{"formula": "Br4H2PrTb", "sg": "P-6m2", "xc": "r2SCAN+rVV10", "minimum Pr–H interatomic distance [Å]": 2.26, "minimum Tb–H interatomic distance [Å]": 2.26, "minimum Tb–Br interatomic distance [Å]": 2.94, "minimum Pr–Br interatomic distance [Å]": 3.02}
{"formula": "shcherbinaite (O5V2)", "case": "sheared by +0.75% between the [010] and [100] axes", "xc": "r²SCAN", "mean nearest-neighbour (NN) spacing [Å]": 1.686, "distance from vanadium to the furthest atom in its first coordination sphere [Å]": 2.028}
{"formula": "TiMnCoSn intermetallic", "sg": "F-43m", "xc": "r²SCAN", "vibrational free energy at 50 K [meV atom⁻¹]": 29, "vibrational free energy at 100 K [meV atom⁻¹]": 24, "vibrational free energy at 200 K [meV atom⁻¹]": 4, "vibrational free energy at 298 K [meV atom⁻¹]": -27, "vibrational free energy at 600 K [meV atom⁻¹]": -166, "vibrational free energy at 1000 K [meV atom⁻¹]": -410}
{"formula": "hexagonal O3TiZn", "xc": "r²SCAN", "bulk modulus K [GPa]": 194}